We ran r²SCAN on ZrHf₂B₆ (P6/mmm) and found that its lowest optical-branch frequency at the BZ center (negative for an imaginary mode) is 177.5 1/cm, its mean coefficient of linear thermal expansion at T = 300 K is 4.886 ×10⁻⁶ K⁻¹, its thermodynamic Grüneisen parameter γ_th at 300 K is 1.402, its constant-pressure heat capacity (Cp) at 300 K is 145.26 J/(mol K) and its entropy at 298.15 K is 118.89 J/(mol K).
We ran r²SCAN on CuSn alloyed with Zn at 3 of 10 Cu positions and Pb at 2 of 10 Sn positions (remark: it fails the test of stability) and found that its reaction volume change ΔV/V_0 (elements → compound) is -1.70 %, its enthalpy of formation from the elements is 0.00285 eV/atom and its energy above the convex hull of competing phases is 0.060 eV/atom.
We ran r²SCAN on Nb₆InBi (Pm-3) and found that its hull distance is 22 meV per atom, its cohesive energy is 5.45 eV/atom, its electronic DOS g(E_F) is 1.42 per eV per atom, its unenhanced Sommerfeld coefficient γ is 26.80 mJ/(mol K²), its density ρ is 9.64 g/cm³ and its ΔE_f with SOC is -0.028 eV/atom.
We ran r²SCAN on Ni5CuGa4 (P4/mmm) and found that its hull distance is 49 meV per atom, its cohesive energy is 4.15 eV/atom, its electronic DOS g(E_F) is 0.43 per eV per atom, its unenhanced Sommerfeld coefficient γ is 10.1 mJ/(mol K²) and its density ρ is 9.03 g/cm³.